orthorhombic CdMnS₂ in #25 by r²SCAN+rVV10 (remark: not the ground state) -> cell volume (Z = 3) 281.2 Å³
tetragonal LaWN₂ in #123 by HISS -> unit cell volume (4 atoms) 56.67 Å³
rhombohedral YBiAl₂O₆ in #155 by PBE -> unit cell volume (hexagonal axes, Z = 3) 321.9 Å³, volume per atom 10.73 Å³
monoclinic HfPt₂S₂Se₄ in #8 by HSE06+D3 -> unit cell volume 395.6 Å³, number of atoms in the cell 18
rhombohedral Mg₂CdZn₂O₅ in #160 by r2SCAN -> volume of the unit cell (hexagonal axes) 378.6 Å³, number of formula units Z 3
monoclinic ZrTe₂ in #12 by PBEsol -> unit cell volume 308.1 Å³, number of atoms in the cell 12
α-NaS by PBE -> volume of the unit cell 274.4 Å³, number of atoms in the cell 12
tetragonal TiCu₄Al₃ in #139 by r2SCAN -> conventional cell volume 211.6 Å³, number of atoms in the cell 16